First-principles data

RhAsP in P21/c; r²SCAN with spin–orbit coupling (remark: The undoped crystal's own electrons and holes change the coefficient by 10 μV/K or more up to 10¹⁸ per cm³ at 600 K and up to 10¹⁹ at 900 K, and the second set's often at heavier doping and lower temperature too. Those values hang on the gap, and on giving electrons and holes the same relaxation time. r2SCAN usually makes a gap too narrow. HSE06 gives these bands a gap of 0.87 eV); electrical conductivity per relaxation time σ/τ of the undoped material at 300 K: 4.9e-05 ×10¹⁸ per Ω m s; electrical conductivity per relaxation time σ/τ of the undoped material at 600 K: 0.055 ×10¹⁸ per Ω m s; electrical conductivity per relaxation time σ/τ of the undoped material at 900 K: 0.72 ×10¹⁸ per Ω m s
1T-HfSe₂ in P3̄m1; r²SCAN with spin–orbit coupling (remark: The undoped crystal's own electrons and holes change the coefficient by 10 μV/K or more up to 10¹⁸ per cm³ at 600 K and up to 10¹⁹ at 900 K, and the second set's often at heavier doping and lower temperature too. Those values hang on the gap, and on giving electrons and holes the same relaxation time. r2SCAN usually makes a gap too narrow. HSE06 gives these bands a gap of 0.96 eV); undoped electrical conductivity over relaxation time along the a axis at 600 K: 0.029 ×10¹⁸ per Ω m s; undoped electrical conductivity over relaxation time along the a axis at 900 K: 0.44 ×10¹⁸ per Ω m s; relaxation-time-normalized electrical conductivity of the undoped crystal parallel to the c axis at 600 K: 0.012 ×10¹⁸ per Ω m s; relaxation-time-normalized electrical conductivity of the undoped crystal parallel to the c axis at 900 K: 0.17 ×10¹⁸ per Ω m s
BaAg₂SiTe₃Se in P1; HSE06 with spin–orbit coupling; σ/τ (no doping, third principal direction, T = 300 K): 1.7e-05 ×10¹⁸ per Ω m s; σ/τ (no doping, third principal direction, T = 600 K): 0.0094 ×10¹⁸ per Ω m s; σ/τ (no doping, third principal direction, T = 900 K): 0.098 ×10¹⁸ per Ω m s
BiInS₃ in P2₁/m; r²SCAN with spin–orbit coupling (remark: The undoped crystal's own electrons and holes change the coefficient by 10 μV/K or more up to 10¹⁸ per cm³ at 900 K, and the second set's often at heavier doping and lower temperature too. Those values hang on the gap, and on giving electrons and holes the same relaxation time. r2SCAN usually makes a gap too narrow. HSE06 gives these bands a gap of 1.39 eV); largest principal value of the undoped σ/τ tensor at 600 K: 0.00038 ×10¹⁸ per Ω m s; largest principal value of the undoped σ/τ tensor at 900 K: 0.021 ×10¹⁸ per Ω m s; second-highest principal conductivity over scattering time at 600 K without doping: 0.00023 ×10¹⁸ per Ω m s; second-highest principal conductivity over scattering time at 900 K without doping: 0.013 ×10¹⁸ per Ω m s; σ/τ (no doping, third principal direction, T = 600 K): 7.9e-05 ×10¹⁸ per Ω m s; σ/τ (no doping, third principal direction, T = 900 K): 0.0045 ×10¹⁸ per Ω m s